Computed values

Compound  Symmetry  Functional  Remark  Result
Mo1 O4 P1  Cmcm  r²SCAN+U  -  energy above hull 0.0 meV/atom; density 4.46 g/cm³
amorphous 70.9In$_{2}$O$_{3}$·17.1SnO$_{2}$·12SiO$_{2}$  -  r2SCAN meta-GGA  a learned potential made the glass  static dielectric constant 15.076
La3 Rh4 Sn13  Pm-3n  r2SCAN meta-GGA  -  shear modulus 50.9 GPa; Young's modulus 128 GPa; Poisson ratio 0.26; density 8.35 g/cm³; hydrostatic bulk modulus 90.0 GPa; universal anisotropy index 0.04
Al1 As3 In4 Sb2  R3m  DFT (PBEsol)  without LO-TO splitting  highest zone-center phonon frequency 306 cm-1